vdW-DF3-opt2 run on Ga4N2PAs (P-42m) finished: volume of the conventional unit cell = 129.7 Å³, number of formula units Z = 1
PET-OMat-S (machine-learned potential) run on MnIr4 (C2/m, #12) finished: unit cell volume = 141.1 Å³, number of formula units Z = 2
HISS+SOC run on V3W2Al (P4/mmm) finished: cell volume (Z = 1) = 85.20 Å³
SCAN run on AgVO8I2 (Pccn, #56) finished: cell volume V = 2644 Å³, number of atoms in the cell = 192
PET-OMat-S (machine-learned potential) run on CaCu5-type Ni5Th finished: unit-cell volume (6 atoms) = 83.62 Å³, volume per atom = 13.94 Å³
SevenNet-l3i5+D3(BJ) (machine-learned potential) run on In2O3 (R-3, #148) finished: volume of the conventional unit cell (hexagonal axes) = 412.9 Å³, number of formula units Z = 6
GGA-PBE run on InTa3 (Pm-3n, #223) finished: volume of the unit cell (8 atoms) = 151.1 Å³
r²SCAN run on Al5V2Ge (P-4m2, #115) finished: conventional cell volume (8 atoms) = 115.2 Å³